## Y6Mg23Ga intermetallic (No. 225)
r²SCAN results
volume of the unit cell: 2935 Å³
number of atoms in the cell: 120

## ScNiPtGa4 intermetallic (No. 123)
r²SCAN results
volume of the unit cell: 108.4 Å³
number of atoms in the cell: 7

## Mn4Fe3Co8Al intermetallic (No. 221)
r²SCAN results
volume of the unit cell (Z = 1): 183.4 Å³

## zirconium rhodium germanide (Zr4Rh3Ge) (No. 6)
r²SCAN results
volume of the unit cell (Z = 1): 148.3 Å³

## indium chloride (InCl) (No. 63)
r²SCAN results
volume of the unit cell: 236.0 Å³
number of atoms in the cell: 8

## Ga4AlAsSb4 (No. 8)
PBEsol results
volume of the unit cell: 547.7 Å³
number of formula units Z: 2

## In3Al2AsN2P2 (No. 8)
r²SCAN results
volume of the unit cell: 384.7 Å³
number of formula units Z: 2

## potassium calcium arsenide (KCaAs) (No. 129)
SevenNet-l3i5 (machine-learned potential) results
volume of the unit cell: 203.0 Å³
number of formula units Z: 2
volume per atom: 33.84 Å³